Computed values

Formula & Symmetry & Functional & Remark & Magnetic moment [μB/formula unit] \\
\hline
Ni-Cu compound NiCu$_{3}$ & No. 187 & DFT-PBEsol & - & 0.00 \\
HgFe$_{2}$As$_{4}$O$_{14}$ & No. 2 & PBE+U & - & 0.00 \\
magnesium tin chloride (Mg$_{2}$SnCl$_{6}$) & No. 162 & vdW-DF-cx & - & 0.00 \\
platinum silver antimonide (Pt$_{7}$AgSb$_{2}$) & No. 139 & DFT (r2SCAN) & - & 0.00 \\
wurtzite-stannite ZnAg$_{2}$GeS$_{4}$ & - & DFT (r2SCAN) & - & 0.00 \\
GdSc23Te12S24 & Pmm2 & r2SCAN+rVV10 & the magnetic order is undecided & 7.00 \\
Ni2Sb2Te5 & R-3m & r2SCAN+rVV10 & - & 0.00 \\
fluorite-type AuIn$_{2}$ & - & DFT (r2SCAN) & - & 0.00 \\
Li-Gd-Pb compound LiGdPb & No. 186 & DFT (r2SCAN) & - & 0.00 \\
lithium chromium oxide (Li$_{4}$CrO$_{4}$) & No. 63 & DFT (r2SCAN) & the magnetic order is undecided & 0.00 \\
Li4ZrO4 & P-43m & r2SCANh & - & 0.00 \\
ZnInGeAs$_{3}$ & No. 122 & r2SCAN+rVV10 & - & 0.00 \\